First-principles data

## tetragonal Ca₅Au₂Zn (space group I4/mcm)
r2SCAN meta-GGA results
resistivity times mean free path along worst axis: 24.1 ×10⁻¹⁶ Ω m²

## La2Pd4Ga3Sb (space group P-4m2)
r2SCAN meta-GGA results
resistivity times mean free path along worst axis: 51.7 ×10⁻¹⁶ Ω m²

## rhombohedral Sc₄AgAu₂Zn (space group R3̄m)
r2SCAN meta-GGA results
resistivity times mean free path along worst axis: 14.4 ×10⁻¹⁶ Ω m²

## orthorhombic WMo₃ (space group Immm)
r2SCAN meta-GGA results
resistivity times mean free path along worst axis: 7.40 ×10⁻¹⁶ Ω m²

## monoclinic Ag₃TcBr₂F₆ (space group C2/m)
r2SCAN meta-GGA results
resistivity times mean free path along worst axis: 128 ×10⁻¹⁶ Ω m²
spin polarisation of current: 99 %

## monoclinic SrNi₃As₂ (space group C2/m)
r2SCAN meta-GGA results
resistivity times mean free path along worst axis: 27.7 ×10⁻¹⁶ Ω m²

## Ta6WFe (space group I4/mmm)
r2SCAN meta-GGA results
resistivity times mean free path along worst axis: 18.8 ×10⁻¹⁶ Ω m²

## La3Al4Ge4 (space group C2/m)
r2SCAN meta-GGA results
resistivity times mean free path along worst axis: 44.6 ×10⁻¹⁶ Ω m²

## Ni7CuZn4 (space group P-1)
r2SCAN meta-GGA results
resistivity times mean free path along worst axis: 11.9 ×10⁻¹⁶ Ω m²
spin polarisation of current: 50 %

## tetragonal LiRh₂Be₂ (space group P4/mbm)
r2SCAN meta-GGA results
resistivity times mean free path along worst axis: 15.1 ×10⁻¹⁶ Ω m²

## tetragonal YNiRu₂C (space group P4/mmm)
r2SCAN meta-GGA results
resistivity times mean free path along worst axis: 42.8 ×10⁻¹⁶ Ω m²
spin polarisation of current: -35 %

## Ca2MnRhO6 (space group C2/m)
r2SCAN+U results
resistivity times mean free path along worst axis: 35.0 ×10⁻¹⁶ Ω m²
spin polarisation of current: -100 %

## hexagonal Zr₅Sb₃As (space group P6₃/mcm)
r2SCAN meta-GGA results
resistivity times mean free path along worst axis: 22.3 ×10⁻¹⁶ Ω m²

## monoclinic Pt₆Sn₂B (space group C2/m)
r2SCAN meta-GGA results
resistivity times mean free path along worst axis: 28.9 ×10⁻¹⁶ Ω m²

## orthorhombic Sr₂NiCuSn₄ (space group Amm2)
r2SCAN meta-GGA results
resistivity times mean free path along worst axis: 29.9 ×10⁻¹⁶ Ω m²

## monoclinic Ba₃CaPt₂ (space group C2/m)
r2SCAN+rVV10 results
resistivity times mean free path along worst axis: 59.7 ×10⁻¹⁶ Ω m²

## Nb12GaSn3 (space group Pmmm)
r2SCAN meta-GGA results
resistivity times mean free path along worst axis: 12.6 ×10⁻¹⁶ Ω m²

## rhombohedral La₄Ir₂Ag (space group R3̄m)
r2SCAN+rVV10 results
resistivity times mean free path along worst axis: 24.3 ×10⁻¹⁶ Ω m²

## orthorhombic Pd₃Ag₂Zn (space group Cmmm)
r2SCAN meta-GGA results
resistivity times mean free path along worst axis: 16.4 ×10⁻¹⁶ Ω m²

## WMoB2 (space group I-4m2)
r2SCAN meta-GGA results
resistivity times mean free path along worst axis: 14.6 ×10⁻¹⁶ Ω m²

## Mg2Pd3Pt4 (space group C2/m)
r2SCAN meta-GGA results
resistivity times mean free path along worst axis: 18.7 ×10⁻¹⁶ Ω m²

## orthorhombic HfCoP (space group Pnma)
r2SCAN meta-GGA results
resistivity times mean free path along worst axis: 207 ×10⁻¹⁶ Ω m²

## tetragonal V₅Ge₂As (space group I4/mcm)
r2SCAN meta-GGA results
resistivity times mean free path along worst axis: 13.1 ×10⁻¹⁶ Ω m²

## Zr6ON (space group P-31c)
r2SCAN meta-GGA results
resistivity times mean free path along worst axis: 32.5 ×10⁻¹⁶ Ω m²